Computed values

intermetallic CaFe2Co3 [P6/mmm] was studied in PBE, where its cell volume V (6 atoms) equals 86.10 Å³ and its volume per atom equals 14.35 Å³.